r2SCAN meta-GGA gives La2Fe2C2N (C2/m) a formation energy of -0.38 eV/atom.

r2SCAN and r2SCAN+rVV10 gives ordered Hg0.25Cd0.75S (P-43m) a largest ωLO among the polar modes of 289 cm⁻¹.

r2SCAN meta-GGA gives the Nb5Si2As(111) surface (I4/mcm) an electron work function of 4.03 eV.

r2SCAN meta-GGA predicts that Ce3Co11B4 (P6/mmm) has a d ln μ/d ln V of the magnetic moment μ of 1.60 and a bulk modulus B of 177 GPa.

r2SCAN+rVV10 gives cubic SrMnO3(100) on c-BN(100) a W_sep of 4.35 J m⁻², a shortest interatomic distance across the interface of 1.36 Å and an interfacial dipole of 1.34 eV.

r2SCAN meta-GGA gives Ni2Ir (I4/mmm) an interband contribution to ε2 at 3 eV of 15 and an interband contribution to ε2 at 5 eV of 5.9.

r2SCAN meta-GGA gives Ni3VSe4 (P-43m) a formation energy of -0.53 eV/atom.

r2SCAN+rVV10 gives the yttrium bismuth arsenide Y2BiAs (R-3m) an Y 4d partial density of states at the Fermi level per eV per Y atom of 0.15, a Bi 6s partial density of states at the Fermi level per eV per Bi atom of 0.001, a Bi 6p partial density of states at the Fermi level per eV per Bi atom of 0.14, an As 4s partial density of states at the Fermi level per eV per As atom of 0.00 and an As 4p partial density of states at the Fermi level per eV per As atom of 0.060.